GaAs (P4<sub>2</sub>/mnm) by PET-OMat-S+D3(BJ) (machine-learned potential) => unit-cell volume (8 atoms) 194.0 Å³
Bi2OF4 (C2/c) by r2SCAN => volume of the unit cell 393.4 Å³, number of formula units Z 4
half-Heusler PtYSb by HSE06 => unit cell volume (12 atoms) 282.8 Å³
scheelite-type LuVO4 (I41/a) by BEEF-vdW => cell volume V 284.3 Å³, number of formula units Z 4
Al<sub>2</sub>Cu<sub>2</sub>NiPtTa<sub>2</sub> (P-4m2) by BEEF-vdW => conventional cell volume (Z = 1) 117.1 Å³
NbTiN<sub>2</sub> (P-6m2) by optB88-vdW => unit cell volume 40.82 Å³, number of formula units Z 1
NiZrP<sub>2</sub> (P4/nmm) by r2SCAN => unit cell volume (8 atoms) 115.8 Å³, volume per atom 14.47 Å³
ScTaO4 (I-4m2) by PBEsol => unit cell volume 157.4 Å³, number of atoms in the cell 12, volume per atom 13.12 Å³
Ga<sub>3</sub>ZnBa<sub>2</sub>Ge<sub>4</sub> (P-4m2) by r2SCAN => unit-cell volume (Z = 1) 226.0 Å³, volume per atom 22.60 Å³
Ga<sub>4</sub>PAsSb<sub>2</sub> (Amm2) by r2SCAN => volume of the unit cell 400.1 Å³, number of formula units Z 2
SiSe (C2/m) by rVV10 => unit cell volume (Z = 4) 211.2 Å³, volume per atom 26.40 Å³
TaTiFeO<sub>6</sub> (P4<sub>2</sub>nm) by r2SCAN => conventional cell volume (18 atoms) 195.5 Å³
YScO2 (R-3m) by PBEsol => unit-cell volume (hexagonal axes, 12 atoms) 196.2 Å³, volume per atom 16.35 Å³
Cs2NaSbBr6 (Fm-3m) by PBEsol => cell volume (40 atoms) 1431 Å³, volume per atom 35.77 Å³
chalcopyrite GaAgTe<sub>2</sub> by PBEsol => volume of the conventional unit cell (Z = 4) 477.1 Å³
InSc<sub>2</sub>Y<sub>2</sub>N<sub>5</sub> (Immm) by r2SCAN => volume of the unit cell 260.0 Å³, number of atoms in the cell 20